Within r²SCAN, monoclinic Ca4InZn (C2/c, monoclinic) is found to have a perceptual lightness L* of 86, a CIE a* of -1, a CIELAB b* (+ yellow, − blue) of 10 and a CIELAB chroma C* of 11.
Within r²SCAN, tetragonal AsCu2PdSe4 (I-4, tetragonal) is found to have an average interband contribution to Im(ε) in the 800–2500 nm range of 18.
Within r²SCAN, ErBCO (Ba2Cu3ErO7) (remark: metallic, and in good metals electrons carry most of the heat) is found to have a B/G ratio of 1.93, a P-wave velocity V_P of 5.45 km/s, a transverse wave speed c_T of 3.02 km/s, a v_m of 3.36 km/s, a Debye temperature θ_D of 424 K and a minimum lattice thermal conductivity κ_min of 1.1 W/(m·K).
A Lu interstitial (Lu_{i}) in orthorhombic B5Lu3O12 (Pmna, orthorhombic) was studied in r²SCAN with HSE06 band edges, where its (0/-) charge transition level above the VBM equals 6.74 eV and its (-/2-) charge transition level above the VBM equals 7.13 eV.
tetragonal Ba10MnO20Ru4 (I4/mmm, tetragonal) was studied in r²SCAN+U, where its average phonon frequency equals 258 cm^-1, its equivalent Debye temperature for the first phonon frequency moment equals 496 K, its width of the largest phonon bandgap equals 0 cm^-1, its ZPE equals 48.1 meV/atom and its c_V(298 K) equals 0.349 J/g·K.
Within r²SCAN, tetragonal Cu5GeP (P4/mmm, tetragonal) is found to have an E_f of -0.02 eV/atom.
a (010)-oriented orthorhombic AgAl2SiSr surface (Imm2, orthorhombic) (thickness t = 6.6 Å) was studied in HSE, where its calculated bandgap equals 0.00 eV.
Within r²SCAN, tetragonal AgIn2LiSe4 (I-4, tetragonal) is found to have a magnetization M of 0.00 μB/atom.
rhombohedral Ba2CoIr (R3m, rhombohedral) was studied in r²SCAN+rVV10, where its V/N equals 32.9 Å^3/atom.
A N interstitial (N_{i}) in beta-NaFeO2-type MgN2Si (in the growth limit that most favours this defect) was studied in r²SCAN with HSE06 band edges (remark: further charges may be stable), where its defect formation energy E^f for a mid-gap Fermi level equals 5.34 eV.
Experiment gives Pd on SiC (4H) a Schottky barrier for electrons of 1.18 eV ((0001) face, as deposited, C-V). Within r²SCAN with HSE06 band edges, Pd on 4H-SiC(0001) (remark: this method failed its lab check) is found to have an electron Schottky barrier of 1.56 eV and a hole Schottky barrier of 1.58 eV.
Within r²SCAN+rVV10, amorphous SiS (atomic ratio Si:S = 29:71) (remark: a learned potential made the glass) is found to have a harmonic phonon specific heat at 100 K of 0.336 J/g·K, a harmonic phonon specific heat at 150 K of 0.457 J/g·K, a harmonic phonon specific heat at 200 K of 0.549 J/g·K, a harmonic phonon specific heat at 250 K of 0.614 J/g·K, a harmonic phonon specific heat at room temperature of 0.660 J/g·K and a harmonic phonon specific heat at 400 K of 0.715 J/g·K.
Within r²SCAN, monoclinic Na2O3Pu (C2/c, monoclinic) is found to have a conduction-band effective mass along a of 5.5 mₑ and an electron effective mass m_e* along the b direction of 7.0 mₑ.
Within r²SCAN, orthorhombic CeHNiSn (Pnma, orthorhombic) is found to have an average interband contribution to Im(ε) in the 800–2500 nm range of 26.
Zn2SnTe4 (P-42m) was studied in r²SCAN+rVV10 (remark: may be too low, without LO-TO splitting), where its largest phonon frequency in the Brillouin zone equals 209 cm^-1.
Pd2In3 (P-3m1) was studied in HSE03, where its calculated bandgap equals 0.00 eV.
Within r²SCAN, a (110)-oriented monoclinic AgAuS4 surface (P2/c, monoclinic) (outermost layer S, subsurface S) is found to have an out-of-plane displacement of outer sulfur atoms (positive away from the slab centre) of 0.00 Å.
Within r²SCAN, tetragonal Ga2MoO6 (P42/mnm, tetragonal) is found to have a highest LO frequency of the IR-active modes of 786 cm^-1.
In experiments on Zn0.8Mn0.2Se (alloy, wurtzite, P63mc), the density is 5.0685 g/cm³ (X-ray density, X-ray diffraction). rhombohedral MnSe5Zn4 (R3m, rhombohedral) was studied in r²SCAN, where its energy above hull (E_hull) equals 6 meV/atom, its cohesive energy equals 3.04 eV/atom and its theoretical density equals 5.10 g cm⁻³.
Within r²SCAN+rVV10, a (0001)-oriented rhombohedral ordered GaP0.5As0.5 surface (R-3m, rhombohedral) (thickness t = 13.0 Å) (remark: doubtful: it includes the strain energy of another functional's geometry) is found to have a specific surface energy of 1.64 J/m^2.
Within r²SCAN+rVV10, orthorhombic GeSe(100)/cubic Si(100), coincidence cell 3 is found to have a work of separation W_sep of 1.01 J/m^2, a minimum atom–atom distance between film and substrate of 2.34 Å and an interface dipole barrier of -0.390 eV.
Within DFT-LDA, CsRbPtH2 (R3m) is found to have an electron effective mass m* of 0.66 mₑ.
Within r²SCAN+U, hexagonal NiO3Sr (P63/mmc, hexagonal) (remark: has imaginary modes; without LO-TO splitting) is found to have a maximum zone-center phonon frequency (no LO-TO splitting) of 679 cm^-1.
Within r²SCAN+rVV10, monoclinic PRbS4Sn (P21/m, monoclinic) is found to have a band-gap shift per unit pressure of -152 meV/GPa, a calculated band gap volume deformation potential of 2.89 eV, a calculated hydrostatic deformation potential of the lowest direct gap (dE/d ln V) of 2.98 eV and a bulk modulus of elasticity of 19.0 GPa.
Cu2MgGeS2Se2 (C2) was studied in HSE, where its V/N equals 21.1 Å^3/atom.
Within r²SCAN+D4, rhombohedral Bi2I2Sc3 (R-3m, rhombohedral) is found to have a sliding energy barrier of 0.92 meV Å⁻² and a sliding barrier ΔE_slide (larger value if there are two inequivalent gaps) of 0.92 meV Å⁻².
triclinic C14H16F2O2 (P-1, triclinic) was studied in r²SCAN+rVV10, where its electron effective mass along an axis tilted 21 degrees from [1−10] equals 2.6 mₑ, its electron effective mass along an axis tilted 7 degrees from [110] equals 7.3 mₑ and its effective electron mass at 6° to the ab-plane normal equals 27 mₑ.
MnRhIr3 (Cm) was studied in r²SCAN, where its Fermi-level DOS including spin-orbit effects equals 0.82 per eV per atom and its spin-orbit-corrected cohesive energy E_coh equals 5.72 eV/atom.
tetragonal InTeZr (I4/mmm, tetragonal) was studied in r²SCAN, where its E_f equals -0.68 eV/atom.
tetragonal CoMoRu2 (P4/mmm, tetragonal) was studied in r²SCAN, where its magnetization M equals 0.00 μB/atom.
Within r²SCAN, orthorhombic Pt3Sb (Cmmm, orthorhombic) is found to have a real part of the dielectric constant at a wavelength of 633 nm of 11 and an imaginary part of the dielectric constant at a wavelength of 633 nm of 32.
monoclinic C12H8CoCuN8O4 (C2/c, monoclinic) was studied in r²SCAN+rVV10, where its K_0 equals 21 GPa.